Simulation summary

[r²SCAN] SrLaAu2 in P4/mmm: daylight through a 10 nm film = 51 %, width of hyperbolic range = 0.00 eV, mean interband ε2 from 800 to 2500 nm = 26
[r²SCAN] Zn₃CsF₉ in P6/mmm: daylight through a 10 nm film = 91 %, width of hyperbolic range = 0.00 eV, mean interband ε2 from 800 to 2500 nm = 2.8
[r²SCAN+rVV10] Na₂TeCl₅ in Cmcm: daylight through a 10 nm film = 98 %, width of hyperbolic range = 2.43 eV, mean interband ε2 from 800 to 2500 nm = 0.03
[r²SCAN+rVV10] La₅As₄Se in Immm: daylight through a 10 nm film = 47 %, width of hyperbolic range = 0.00 eV, mean interband ε2 from 800 to 2500 nm = 0.66
[r²SCAN] YScMgAl in F-43m: daylight through a 10 nm film = 22 %, mean interband ε2 from 800 to 2500 nm = 25
[r²SCAN] ScLa₂S₃ in P-3m1: daylight through a 10 nm film = 77 %, width of hyperbolic range = 0.00 eV, mean interband ε2 from 800 to 2500 nm = 8.0